DFT results

compound, space group, case, experiment, method, remark, result
rhombohedral KSc2BiO6, R3, at 8 GPa, -, DFT-r2SCAN, -, static dielectric constant 12.6
Li2TeO4, P4122, -, -, DFT-r2SCAN, -, largest longitudinal e 0.00 C/m²; largest longitudinal d 0.0 pC/N; largest shear d 1.5 pC/N; size of hydrostatic d 0.0 pC/N; largest longitudinal g 0.0 mV m/N; largest thickness coupling k2 0.0 %
monoclinic LaMgB5O10 (lanthanum magnesium pentaborate), P2_1/c, -, -, DFT-r2SCAN, -, static dielectric constant 8.9
Sc3Ti2Zn3, Immm, -, -, DFT-r2SCAN, -, largest spin moment within a sphere 0.65 μB
trigonal Ba3SrRh2O9, P-3m1, -, -, DFT-r2SCAN, -, mean Bader basin volume (Ba) 22.8 Å³; mean Bader basin volume (Sr) 14.4 Å³; mean Bader basin volume (Rh) 10.1 Å³; mean Bader basin volume (O) 12.9 Å³
monoclinic PdPt3B2, Pm, -, -, DFT-r2SCAN, -, permittivity at 633 nm (ε1) 6.7; permittivity at 633 nm (ε2) 18
Ti2V4Ga3C3, C2/c, -, -, DFT-r2SCAN, -, resistivity times mean free path along worst axis 40.0 ×10⁻¹⁶ Ω m²
cubic NaTl2RhF6, Fm-3m, -, "density 7 g/cm³ (elpasolite, powder)", DFT-r2SCAN, -, energy above hull 0.0 meV/atom; cohesive energy 3.78 eV/atom; density 7.06 g/cm³; formation energy with spin-orbit coupling -2.148 eV/atom
antifluorite Na2S, Fm-3m, interstitial Cu, -, r2SCAN with HSE06 band edges, -, transition level above valence band (+2/+1) 0.54 eV; transition level below conduction band (+2/+1) 2.98 eV; transition level above valence band (+1/-1) 3.18 eV; transition level below conduction band (+1/-1) 0.35 eV
trigonal Ta2Sn3S2Se8, P3m1, -, -, DFT (LDA), doubtful: it includes the strain energy of another functional's geometry, formation energy -0.52 eV per atom
zinc-blende ZnS, F-43m, -, -, "the study of doping limits (r2SCAN, against HSE06's band edges)", -, n-type doping limit below the conduction-band bottom 0.11 eV; p-type doping limit above the valence-band top -0.36 eV
monoclinic CuHg2GaTe3S, Cm, -, -, DFT-HSE06, -, calculated band gap 0.54 eV